DFT results

alpha-Fe₂O₃ by r2SCAN+U -> unit cell volume (hexagonal axes, Z = 6) 304.2 Å³, volume per atom 10.14 Å³
NbSe₇F₄₈ (R3̄, No. 148) by HSE06+D3 -> unit cell volume (hexagonal axes) 2498 Å³, number of atoms in the cell 168